r2SCAN+D3(BJ)-ATM gives V2AlC MAX phase in P63/mmc (-1% biaxial strain in the (10-10) plane) an atomic volume of 12 A^3/atom.

r2SCAN with HSE06 band edges gives the point defect $\mathrm{Mg_{Ga}}$ in Rh2O3(II)-type gallium(III) oxide (remark: further charges may be stable) a number of unpaired electrons (q = +1) of 0.00, a number of unpaired electrons (q = 0) of 1 and a number of unpaired electrons (q = -1) of 0.00.

PBEsol+SOC predicts that KCeSe$_{4}$ in P4/nbm has a calculated band gap of 0.0 eV. In the lab, it shows a band gap of 1.59 eV.

r2SCAN meta-GGA gives La$_{5}$Mg$_{8}$Sn$_{8}$ in C2/m an elastic stiffness constant C$_{11}$ of 104 GPa, an elastic stiffness constant C$_{12}$ of 25.2 GPa, an elastic stiffness constant C$_{13}$ of 26.6 GPa, an elastic stiffness constant C$_{22}$ of 103 GPa, an elastic stiffness constant C$_{23}$ of 36.6 GPa and an elastic stiffness constant C$_{33}$ of 86.2 GPa.

r2SCAN with HSE06 band edges gives Rh on Sb's site in Sr2RhSbO6 in P21/c (remark: further charges may be stable) a number of unpaired electrons (q = 0) of 2, a number of unpaired electrons (q = -1) of 1 and a number of unpaired electrons (q = -2) of 0.00.

rSCAN gives In2AlGaSe4 in I-42m (on the lattice of In2AlGaTe4) a calculated band gap of 0.5 eV.

r2SCAN meta-GGA gives Y$_{3}$Pd$_{2}$Sn$_{3}$ in Cmcm a ΔH$_{f}$ of -0.9 eV atom⁻¹.

r2SCAN meta-GGA gives the point defect $\mathrm{Cu_{Mg}}$ in Mg$_{2}$ScPd$_{2}$ in P$\bar{3}$m1 (1 in 12) a cell parameter a of 4.509 Å, a c-axis lattice parameter of 5.452 Å, a doped-site bond distance d$_{avg}$, averaged over the 11 nearest neighbours of 2.901 Å and a relative change in volume per atom of -1.389 %.

r2SCAN meta-GGA gives KNaWO$_{2}$F$_{4}$ in P4/nmm a hole eff. mass (ab plane) of 30 m0 and an effective hole mass along the crystallographic c axis of 2.5 m0.

r2SCAN meta-GGA gives the ($\mathrm{Si_{Al}}$–$\mathrm{V_{As}}$) defect complex in zinc-blende aluminum arsenide (remark: Si_Al–v_As can rearrange into a lower defect) an E$_{b}$ for ($\mathrm{Si_{Al}}$-$\mathrm{V_{As}}$) (q = +2) from $\mathrm{Si_{Al}}$ (q = +1) + $\mathrm{V_{As}}$ (q = +1) (> 0 is attractive) of -0.09 eV and an E$_{b}$ for ($\mathrm{Si_{Al}}$-$\mathrm{V_{As}}$) (q = 0) from $\mathrm{Si_{Al}}$ (q = +1) + $\mathrm{V_{As}}$ (q = -1) (> 0 is attractive) of 0.76 eV.

r2SCAN meta-GGA gives the neutral point defect $\mathrm{V_{Bi}}$ in YBiO$_{4}$ in C2/c (Bi-rich) an E$_{f}$ (unrelaxed) of 11.18 eV and a total magnetic moment change ΔM of 1 μB.

r2SCAN with HSE06 band edges gives the point defect $\mathrm{N_{i}}$ in Na$_{2}$Li(NH$_{2}$)$_{3}$ in P4$_{2}$/m (in equilibrium with the phases into which the crystal would decompose) an E$_{form}$ at the VBM (q = +1) of 1.06 eV, an E$_{form}$ at the VBM (q = 0) of 2.43 eV, an E$_{form}$ at the VBM (q = -1) of 5.89 eV and an E$_{form}$ at the VBM (q = -3) of 14.76 eV.

r2SCAN+rVV10 shifted to the HSE06 gap gives HfHTeBr in R3m a calculated onset–gap separation (E$_{onset}$ − E$_{gap}$) of 0.40 eV, a direct absorption onset at α = 10 μm⁻¹ of 2.66 eV, a linear absorption coefficient (direct transitions, 589 nm) of 0.00 per μm and an ideal solar cell efficiency for a 0.5 μm thick absorber with direct absorption only of 9.5 %.

r2SCAN meta-GGA predicts that Ca$_{3}$Mg$_{2}$In$_{4}$ in C2/m (remark: metallic, and in good metals electrons carry most of the heat) has a Pugh ratio (K/G) of 1.37, a longitudinal sound velocity v$_{L}$ of 4.21 km s⁻¹, a speed of sound (transverse waves) of 2.56 km s⁻¹, an average sound velocity of 2.83 km s⁻¹, a Debye temperature T$_{D}$ of 281 K and a minimum phonon thermal conductivity of 0.58 W/mK.

r2SCAN+rVV10 with HSE06 band edges gives V on Sn's site in Cd2Sn2AsP3 in C2 (in the growth that favours it most) an E$_{form}$ at the VBM (q = +1) of 1.41 eV, an E$_{form}$ at the VBM (q = 0) of 1.54 eV, an E$_{form}$ at the VBM (q = -1) of 2.21 eV and an E$_{form}$ at the VBM (q = -2) of 4.01 eV.

r2SCAN+rVV10 predicts that a RhTe(10$\bar{1}$1)/LuNbO$_{4}$(010) stack (remark: this method failed a lab check: work of separation) has an interface separation energy of 0.46 J/m².